Ti2Fe3Sb2 (R3m) | r2SCAN meta-GGA | elastic constant (C11) 204 GPa | elastic constant (C12) 29.5 GPa | elastic constant (C13) 24.8 GPa | elastic constant (C33) 204 GPa | elastic constant (C44) 85.1 GPa | elastic constant (C14) 1.8 GPa
Mo2NCl8 (P2/c) | r2SCAN+U+rVV10 | mean Bader charge (Mo) 2.20 e | mean Bader charge (N) -0.86 e | mean Bader charge (Cl) -0.44 e
Ca4YS5 (I4/mmm), (101) surface, ending in S over Ca, S, Ca, S and Y and, on the other side, ending in Ca over S, Ca, S and Y | r2SCAN meta-GGA | mean surface energy 1.10 J/m² | mean tensile surface stress averaged over directions 0.5 N/m
zirconium hafnium silicon oxynitride glass (Hf/(Zr+Hf+Si) = 0.32, Si/(Zr+Hf+Si) = 0.15, N/(N+O) = 0.38) | r2SCAN+rVV10 (remark: a learned potential made the glass) | harmonic heat capacity (100 K) 0.143 J/(g K) | harmonic heat capacity (150 K) 0.219 J/(g K) | harmonic heat capacity (200 K) 0.279 J/(g K) | harmonic heat capacity (250 K) 0.326 J/(g K) | harmonic heat capacity (300 K) 0.360 J/(g K) | harmonic heat capacity (400 K) 0.406 J/(g K)